Simulation summary

orthorhombic Ru$_{3}$Ta [Imm2]
functional: r²SCAN
elastic constant (C44): 147 GPa
elastic constant (C55): 134 GPa
elastic constant (C66): 121 GPa

orthorhombic Sn$_{4}$La [Imma]
functional: r²SCAN
plasma frequency: 4.27 eV
rms Fermi velocity: 6.73 ×10⁵ m/s
resistivity times mean free path: 19.5 ×10⁻¹⁶ Ω m²
lowest plasma frequency: 4.01 eV
highest plasma frequency: 4.57 eV
resistivity times mean free path along best axis: 17.8 ×10⁻¹⁶ Ω m²

cubic InZnCaSr [F-43m]
functional: r²SCAN
states at the Fermi level per eV per atom of its element (Sr 4d): 0.52
states at the Fermi level per eV per atom of its element (Ca 3d): 0.41
states at the Fermi level per eV per atom of its element (Zn 3d): 0.007
states at the Fermi level per eV per atom of its element (In 5s): 0.022
states at the Fermi level per eV per atom of its element (In 5p): 1.01

K2CaH4 [I4/mmm]
functional: LAK
volume: 19 Å³/atom

orthorhombic TiPTe [Immm]
functional: r²SCAN
volume: 20 Å³/atom

β-FeSO$_{4}$, evaluated at temperature T = 300 K
functional: r2SCAN+U
lattice thermal conductivity (a): 2.9 W/(m K)
lattice thermal conductivity (b): 2.3 W/(m K)
lattice thermal conductivity (c): 2.3 W/(m K)

hexagonal RuZrTi$_{2}$N$_{4}$ [P-6m2], 6 GPa
functional: OFR2
volume: 10 Å³/atom

orthorhombic AlCo$_{6}$Fe$_{5}$ [Immm]
functional: r²SCAN
largest atomic moment: 3.10 μB
magnetisation: 2.11 T
size of the spin polarisation at Fermi level: 48 %
lead of parallel spins over the best other order: 194 meV per magnetic atom